Computed values

Ti3Pt3Zn2 (Immm) by r²SCAN => mean Bader effective charge Q_B of Ti 1.38 e, mean Bader effective charge Q_B of Pt -1.44 e, mean Bader effective charge Q_B of Zn 0.10 e
HfZr2Pd4P4 (Pm) by r²SCAN => mean Bader effective charge Q_B of Hf 1.84 e, mean Bader effective charge Q_B of Zr 1.72 e, mean Bader effective charge Q_B of Pd -0.38 e, mean Bader effective charge Q_B of P -0.94 e
V4Mn2Ba3O14F2 (C2/m, No. 12) by r2SCAN+U => mean Bader effective charge Q_B of Ba 1.68 e, mean Bader effective charge Q_B of Mn 1.64 e, mean Bader effective charge Q_B of V 2.25 e, mean Bader effective charge Q_B of O -1.12 e, mean Bader effective charge Q_B of F -0.84 e
Zn5Mg7Ca (Imm2, No. 44) by r²SCAN => mean Bader effective charge Q_B of Ca 1.28 e, mean Bader effective charge Q_B of Zn -1.83 e